According to r²SCAN, cesium gadolinium molybdenum oxide (CsGdMo2O8) (P2/c, monoclinic) has a ΔE to next VB (same spin) of 0.00 eV.

At the r²SCAN level, neutral V_O (3-fold site) in cesium iron molybdenum oxide (CsFeMo2O8) (P-3m1, trigonal) (36-atom host supercell) (remark: not the ground state) shows a net magnetic moment of the simulation cell (spin only) of 13 μB and a largest single-site spin moment (m_max) of 3.815 μB.

At the r²SCAN level, intermetallic Mg6CuAl (Amm2, orthorhombic) shows a mass density of 2.509 g/cm^3, an average nearest-neighbor distance of 2.968 Å, a unit-cell parameter a of 4.874 Å, a b of 6.126 Å, a cell parameter along the c axis of 10.48 Å and a mean bond length between the Cu site and its 12 nearest neighbours of 3.009 Å.

At the r2SCAN with HSE06 band edges level, V_K in potassium hafnium hydride (K2HfH6) (P-62m, hexagonal) (remark: further charges may be stable) shows a (-/+) defect level above the top of the valence band of 1.75 eV and a (-/+) defect level below the bottom of the conduction band of 3.14 eV.

At the r²SCAN level, langasite-type calcium tantalum aluminum silicate shows a bulk/shear modulus ratio of 2.22, a longitudinal sound velocity of 6.73 km s⁻¹, a speed of sound (transverse waves) of 3.57 km s⁻¹, a Debye velocity of 3.99 km s⁻¹, a Debye temperature of 521 K and an amorphous limit of the lattice thermal conductivity of 1.5 W/m-K.

According to r²SCAN, iron cobalt silicide (Fe2CoSi) (Pmmm, orthorhombic) has an Im ε_inter at ħω = 3 eV of 17 and an Im ε_inter at ħω = 5 eV of 7.6.

At the r²SCAN level, melt-quenched amorphous germanium-silicon-selenium (29 at.% Ge, 19 at.% Si and 52 at.% Se) (remark: a learned potential made the glass) shows a static relative permittivity εr of 11.9.

At the r2SCAN+rVV10 level, single-layer antimonene contacted by VTe2 shows an ideal work of separation (unrelaxed) of 0.234 J/m², an equilibrium interlayer distance deq of 3.713 Å, a work function Φ of the contact of 4.825 eV and a ΔE_vac on adding the sheet of -0.144 eV.

At the r²SCAN level, NaNpP2O7 (C2, monoclinic) shows an E_hull of 61 meV atom⁻¹, an atomization energy per atom of 5.65 eV/atom, a mass density of 4.66 g/cm^3 and an energy of formation including the spin-orbit interaction of -2.703 eV/atom.

According to GGA-PBEsol, the (100) surface plane of palladium tin telluride (Pd6SnTe2) (I4mm, tetragonal) (4.0 Å thin film) has a D(E) averaged from about 0.2 eV below to about 0.2 eV above EF of 0.620 states/eV per atom.

At the GGA-PBEsol level, intermetallic Au2HfAl (Fm-3m, cubic) shows a unit-cell parameter a of 6.541 Å. Measurements on it find a = 6.55 Å (Cu2AlMn type, from two-phase alloy of this nominal composition, X-ray powder diffraction).

At the r²SCAN level, CsAu (caesium auride) (Cmcm, orthorhombic) shows a c-axis hole effective mass of 0.33 m0, a mh* along b of 0.41 m0 and a hole effective mass along a of 0.42 m0.

According to r2SCAN+rVV10, C6H18Cl4P2W (P21/c, monoclinic) has a Vzz(W) of -44.0 ×10²¹ V/m², an EFG asymmetry parameter η at the W site of 0.09, a Vzz(P) of -7.69 ×10²¹ V/m² and an EFG asymmetry parameter η at the P site of 0.02.

According to r²SCAN, intermetallic WMo5 (C2/m, monoclinic) has a ρ × λ (worst axis) of 7.12 ×10⁻¹⁶ Ω m².

At the r2SCAN with HSE06 band edges level, In3AlO6 (R-3) shows a p-type doping limit above the VBM of 0.94 eV and a depth of the n-type pinning level below EC of -1.38 eV.

At the r²SCAN level, CsSnF3 (cesium trifluorostannate) (R3m, rhombohedral) shows a mass density of 4.49 g/cm^3, a formation energy with respect to competing phases of 57 meV atom⁻¹ and an atomization energy per atom of 3.97 eV/atom.